At the r²SCAN level, Fe3 Ga2 Mn3 (Pmmm) shows a bulk modulus of 122 GPa. At the HSE level, Hg2 Mo1 O4 (P2/c) shows a theoretical least direct gap of 3.20 eV and a theoretical band gap with spin-orbit coupling of 2.62 eV. According to r2SCAN+SOC, At1 Cd1 Te1 (C2/m) has a r2SCAN gap with the coupling of 1.00 eV. At the r²SCAN level, Ti2Pd3Cu3 (R32) shows a field gradient Vzz (Ti) of 1.27 ×10²¹ V/m², a field gradient's asymmetry (Ti) of 0.00, a quadrupole coupling size (Ti) of 7.58 MHz, a highest NQR line (Ti) of 1.62 MHz, a field gradient Vzz (Pd) of -3.87 ×10²¹ V/m² and a field gradient's asymmetry (Pd) of 0.76. According to r2SCAN with HSE06 band edges, Pb replacing Bi in kyawthuite (BiSbO4) (C2/c) has a unpaired electrons (charge +1) of 0.00, a unpaired electrons (charge 0) of 1 and a unpaired electrons (charge -1) of 0.00. At the r²SCAN level, Pd4 Sc5 Zn1 (P4/mmm) shows a colour CIELAB (L*) of 70, a colour CIELAB (a*) of 10, a colour CIELAB (b*) of 18 and a colour CIELAB (C*) of 20. According to r²SCAN, SrCa3Ge2 (Pmc21) has a rms displacement along one axis at 298 K (Sr) of 0.115 Å, a rms displacement along one axis at 298 K (Ca) of 0.119 Å and a rms displacement along one axis at 298 K (Ge) of 0.107 Å. At the HSE level, Ca1 Sn4 Te5 (R-3m) shows a theoretical least direct gap of 0.57 eV. According to r²SCAN, Mn1 Sn3 (P-1) has a mean Bader charge (Mn) of 0.37 e and a mean Bader charge (Sn) of -0.12 e. According to r²SCAN, Bi1 Mg2 O6 P1 (Pnma) (remark: without LO-TO splitting) has a highest zone-center phonon of 1148 cm-1. According to r²SCAN, Hf3 Pd1 Pt12 (P4/mmm) has an interband ε2 (0.5 eV) of 54, an interband ε2 (0.75 eV) of 35, an interband ε2 (1 eV) of 32, an interband ε2 (1.25 eV) of 28, an interband ε2 (1.5 eV) of 26 and an interband ε2 (2 eV) of 35. According to r²SCAN, LaScMgIn (F-43m) has a colour CIELAB (L*) of 79, a colour CIELAB (a*) of 5, a colour CIELAB (b*) of 0.00 and a colour CIELAB (C*) of 5. According to r2SCAN+rVV10 with HSE06 band edges, O replacing Se in Ag1 P2 Sc1 Se6 (P-31c) (at the chemical potential limit most favorable to the defect) has a formation energy with Fermi level at valence band top (charge 0) of 0.74 eV and a formation energy with Fermi level at valence band top (charge -2) of 5.72 eV. At the r2SCAN shifted to the HSE06 gap level, H8 Li2 Mg3 (Cmce) shows a refractive index at long wavelengths of 1.77, an electronic permittivity of 3.12, a refractive index at 589 nm of 1.81, a birefringence at long wavelengths of 0.014, a birefringence at 589 nm of 0.016 and a Abbe number of 24. According to r2SCAN+rVV10, C14H22Cu3O16S2 (P-1) has an elastic constant (C11) of 27.8 GPa, an elastic constant (C12) of 11.0 GPa, an elastic constant (C13) of 14.1 GPa, an elastic constant (C22) of 30.7 GPa, an elastic constant (C23) of 22.9 GPa and an elastic constant (C33) of 33.5 GPa. At the r²SCAN level, Al5 Zr1 (Cmmm) shows an electrons per atom (filled shells, Zr 4d) of 3.5, a band centre from the Fermi level (filled shells, Zr 4d) of -2.50 eV, an electrons per atom (filled shells, Al 3p) of 2.1 and a band centre from the Fermi level (filled shells, Al 3p) of -4.15 eV. According to r2SCAN shifted to the HSE06 gap, Ba6 Ga4 O15 Y2 (P2/c) has an onset of direct absorption at 1 per μm of 5.39 eV, a theoretical onset above band gap of 0.06 eV, an onset of direct absorption at 10 per μm of 6.36 eV, a direct absorption at 589 nm of 0.00 per μm and an efficiency of an ideal solar cell 0.5 μm thick by direct absorption of 0.0 %. At the r²SCAN level, Pd7Cu2Ag3 (Fmmm) shows a states at the Fermi level per eV per atom of its element (Pd 4d) of 0.63, a states at the Fermi level per eV per atom of its element (Cu 3d) of 0.14 and a states at the Fermi level per eV per atom of its element (Ag 4d) of 0.066. According to r2SCAN+U, Cs3 F9 Sr1 V2 (P-3m1) has a quadrupole coupling size (V) of 0.040 MHz and a highest NQR line (V) of 0.009 MHz. According to r²SCAN, Cu8Ge (I4/mmm) has an absorption of a small sphere in water (400 to 700 nm) of 24 μm²/μm³ and an absorption of a small sphere in water (700 to 1350 nm) of 1.7 μm²/μm³. According to r2SCAN+rVV10 with HSE06 band edges, Li on Cd's site in MgHgCd2S4 (I-42m) (in the growth that favours it most) (remark: further charges may be stable) has a formation energy with Fermi level in mid gap of 0.44 eV. At the PBEsol on HSE06 bands+SOC level, N4 W1 Zn3 (I-42m) shows an electron mobility at 300 K (mean over directions) of 67.36 cm²/(V s), an electron mobility at 300 K (in the basal plane) of 93.76 cm²/(V s), an electron mobility at 300 K (along c) of 14.56 cm²/(V s), a hole mobility at 300 K (mean over directions) of 26.76 cm²/(V s), a hole mobility at 300 K (in the basal plane) of 30.00 cm²/(V s) and a hole mobility at 300 K (along c) of 20.29 cm²/(V s). According to r2SCAN+rVV10 with HSE06 band edges, Eu on Mg's site in MgGeSb2 (I-42d) (in the growth that favours it most) has a formation energy with Fermi level at valence band top (charge -3) of 5.57 eV. According to r²SCAN, TiOsSi (Ima2) has a resistivity times mean free path along worst axis of 62.1 ×10⁻¹⁶ Ω m².